Q: What does HSE06, with the vacuum from r²SCAN+rVV10 give for the (111) surface plane of monoclinic HgWO4 (mercuric tungstate) (space group C2/c)?
A: The surface ionization energy I from DFT-HSE06 is 8.21 eV and the surface hybrid-functional (HSE06) electron affinity at the most stable facet is 4.50 eV.

Q: What does HSE06, with the vacuum from r²SCAN+rVV10 give for the (100) surface of MoSeBr (space group F-43m)?
A: The surface ionization energy I from DFT-HSE06 is 5.47 eV and the surface hybrid-functional (HSE06) electron affinity at the most stable facet is 3.69 eV.

Q: What does HSE06, with the vacuum from r²SCAN+rVV10 give for orthorhombic SiNI(010) surface (space group Pca21)?
A: The surface ionization energy I from DFT-HSE06 is 5.65 eV and the depth of the HSE06 conduction band minimum below the vacuum level is 2.10 eV.

Task: estimate the HSE06, with the vacuum from r²SCAN+rVV10 result for orthorhombic KSb(101) surface (space group P212121) (against: water).
Answer: surface ionization energy I from DFT-HSE06 2.83 eV and depth of the HSE06 conduction band minimum below the vacuum level 1.64 eV

Q: What does HSE06, with the vacuum from r²SCAN+rVV10 give for the (10-11) surface plane of trigonal Li2PbF6 (lithium hexafluoroplumbate(IV)) (space group P-31m)?
A: The surface ionization energy I from DFT-HSE06 is 11.96 eV and the depth of the HSE06 conduction band minimum below the vacuum level is 6.54 eV.

Task: estimate the HSE06, with the vacuum from r²SCAN+rVV10 result for 4H-germanium(10-11) surface.
Answer: surface ionization energy I from DFT-HSE06 4.58 eV and depth of the HSE06 conduction band minimum below the vacuum level 3.97 eV
In experiments on Ge (Fd-3m), the surface ionisation energy is 4.8 eV (photoelectric threshold). In experiments on Ge (cubic, Fd-3m), the surface electron affinity is 4.13 eV.

Q: What does HSE06, with the vacuum from r²SCAN+rVV10 give for alpha-anhydrous magnesium chloride(0001) surface (space group R-3m)?
A: The surface ionization energy I from DFT-HSE06 is 8.90 eV and the depth of the HSE06 conduction band minimum below the vacuum level is 1.93 eV.

Q: What does HSE06, with the vacuum from r²SCAN+rVV10 give for the (0001) surface of CaTiBr6 (space group P312)?
A: The surface ionization energy I from DFT-HSE06 is 7.68 eV and the depth of the HSE06 conduction band minimum below the vacuum level is 5.08 eV.

Task: estimate the HSE06, with the vacuum from r²SCAN+rVV10 result for the (0001) surface plane of rhombohedral MgTeO3 (magnesium tellurite) (space group R-3).
Answer: surface ionization energy I from DFT-HSE06 5.84 eV and surface hybrid-functional (HSE06) electron affinity at the most stable facet 1.25 eV

Task: estimate the HSE06, with the vacuum from r²SCAN+rVV10 result for chalcopyrite-type zinc silicon diphosphide(110) surface.
Answer: surface ionization energy I from DFT-HSE06 5.89 eV and depth of the HSE06 conduction band minimum below the vacuum level 3.92 eV

Q: What does HSE06, with the vacuum from r²SCAN+rVV10 give for tetragonal Tl2AlSe2Br(110) surface (space group I-4m2)?
A: The surface ionization energy I from DFT-HSE06 is 5.59 eV and the surface hybrid-functional (HSE06) electron affinity at the most stable facet is 3.82 eV.

Q: What does HSE06, with the vacuum from r²SCAN give for cubic WSeBr(100) surface (space group F-43m)?
A: The surface ionization energy I from DFT-HSE06 is 5.28 eV and the depth of the HSE06 conduction band minimum below the vacuum level is 3.48 eV.

Task: estimate the HSE06, with the vacuum from r²SCAN+rVV10 result for the (0001) surface of Tl2SrXeS2 (space group R-3m).
Answer: surface ionization energy I from DFT-HSE06 4.78 eV and depth of the HSE06 conduction band minimum below the vacuum level 1.99 eV

Q: What does HSE06, with the vacuum from r²SCAN+rVV10 give for β-hafnium nitride bromide(0001) surface (space group R-3m)?
A: The surface ionization energy I from DFT-HSE06 is 6.78 eV and the surface hybrid-functional (HSE06) electron affinity at the most stable facet is 3.96 eV.

Task: estimate the HSE06, with the vacuum from r²SCAN+rVV10 result for double perovskite Pb2MgTeO6(110) surface (space group Fm-3m).
Answer: surface ionization energy I from DFT-HSE06 6.99 eV and depth of the HSE06 conduction band minimum below the vacuum level 2.82 eV

Task: estimate the HSE06, as a correction to r²SCAN+rVV10 result for tetragonal TlNdTe4(001) surface (space group P4/nbm) (against: water) (remark: 4f levels left out).
Answer: surface ionization energy I from DFT-HSE06 3.71 eV and depth of the HSE06 conduction band minimum below the vacuum level 3.13 eV